Computed values

Within LDA, Mg2MoB4 (magnesium molybdenum boride) (R-3m) is found to have a unit cell volume (hexagonal axes, Z = 3) of 218.0 Å³ and a volume per atom of 10.38 Å³.
Zr2CN (Pmma) was studied in LDA, where its unit cell volume (Z = 2) equals 96.17 Å³ and its volume per atom equals 12.02 Å³.
the Ag-Cu compound Ag3Cu (P4/mmm) was studied in SevenNet-l3i5 (machine-learned potential), where its unit cell volume equals 66.31 Å³ and its number of formula units Z equals 1.
Within PET-OMAD-S (machine-learned potential), CuTi2SbP2 (Pmm2) is found to have a unit cell volume (Z = 1) of 94.03 Å³.
Within r2SCAN+D4, HoB (holmium boride) (Cmcm) is found to have a unit cell volume of 141.4 Å³ and a number of formula units Z of 4.
Within r2SCAN, RuSiAsP (Pnma) is found to have a unit cell volume (Z = 4) of 261.9 Å³.
the Ba-Ag-Sn compound Ba3Ag2Sn2 (C2/m) was studied in LDA, where its unit cell volume equals 457.6 Å³ and its number of atoms in the cell equals 14.
LuCo2Ge2 (I4/mmm) was studied in r2SCAN, where its unit cell volume (Z = 2) equals 151.4 Å³.
Within r2SCAN, ScFe2CoC (P4/mmm) is found to have a unit cell volume of 59.40 Å³ and a number of atoms in the cell of 5.
Within r2SCAN, K2NiH6 (potassium nickel hydride) (Fm-3m) is found to have a unit cell volume of 497.5 Å³, a number of atoms in the cell of 36 and a volume per atom of 13.82 Å³.
Within r2SCAN, CrSi (chromium monosilicide) (P213) is found to have a unit cell volume (8 atoms) of 94.67 Å³.
InGaAl2N4 (indium gallium aluminum nitride) (Cm) was studied in PET-MAD-S 1.6 (machine-learned potential), where its unit cell volume equals 379.3 Å³ and its number of formula units Z equals 4.
CrAs (chromium arsenide) (F-43m) was studied in r2SCAN+rVV10, where its unit cell volume (Z = 4) equals 177.4 Å³ and its volume per atom equals 22.18 Å³.
the Ba-Ir-Ni compound BaIr2Ni (R-3m) was studied in HSE06, where its unit cell volume (hexagonal axes, Z = 3) equals 272.5 Å³.
Within PBE+U, Ag5VO4 (Pmn21) is found to have a unit cell volume of 323.2 Å³ and a number of atoms in the cell of 20.
CuAlSeS (I212121) was studied in r2SCAN, where its unit cell volume equals 317.9 Å³, its number of atoms in the cell equals 16 and its volume per atom equals 19.87 Å³.
Within PBEsol, Pb3MgSe2Te2 (R3m) is found to have a unit cell volume (hexagonal axes, 24 atoms) of 693.0 Å³.
RbNa2LiSc4O8 (P63/mmc) was studied in HSE06, where its unit cell volume equals 383.4 Å³, its number of atoms in the cell equals 32 and its volume per atom equals 11.98 Å³.
Within r2SCAN, Bi2OF4 (C2/c) is found to have a unit cell volume (Z = 4) of 393.4 Å³ and a volume per atom of 14.05 Å³.
Within r2SCAN, BNbO4 (I-4) is found to have a unit cell volume of 219.1 Å³ and a number of atoms in the cell of 12.
Ni2NbTe2 (nickel niobium telluride) (Pnma) was studied in r2SCAN+rVV10, where its unit cell volume (20 atoms) equals 397.6 Å³.
Within optB88-vdW, BaSrLaTaO6 (Cm) is found to have a unit cell volume (Z = 2) of 318.2 Å³.
the Li-Al compound Li2Al (Cmcm) was studied in PBE, where its unit cell volume equals 197.1 Å³ and its number of atoms in the cell equals 12.
TlReO4 (thallium perrhenate) (Pbcn) was studied in r2SCAN+rVV10, where its unit cell volume (Z = 4) equals 441.4 Å³.
Within HSE06, Sr4MnPdO6 (strontium manganese palladium oxide) (C2/m) (remark: doubtful) is found to have a unit cell volume of 361.4 Å³, a number of atoms in the cell of 24 and a volume per atom of 15.06 Å³.
Within LDA, L10 ZnPt (P4/mmm) is found to have a unit cell volume of 27.09 Å³ and a number of formula units Z of 1.
Within r2SCAN, Y3Mg3BeSi2 (P-62m) is found to have a unit cell volume (Z = 1) of 189.8 Å³ and a volume per atom of 21.09 Å³.
Within TM, Ca2Si3O8 (C2/m) is found to have a unit cell volume (26 atoms) of 272.4 Å³.
Ti2ZrRuN4 (titanium zirconium ruthenium nitride) (P-6m2) was studied in PBEsol, where its unit cell volume (8 atoms) equals 81.80 Å³.
PdRuGe (palladium ruthenium germanide) (F-43m) was studied in r2SCAN, where its unit cell volume equals 190.1 Å³ and its number of atoms in the cell equals 12.
Within r2SCAN, the Mn-Co-Al compound MnCo3Al3 (R-3m) is found to have a unit cell volume (hexagonal axes) of 271.9 Å³ and a number of atoms in the cell of 21.
LiCuIn2Te4 (I-4) was studied in HSE06+D3, where its unit cell volume (Z = 2) equals 476.6 Å³.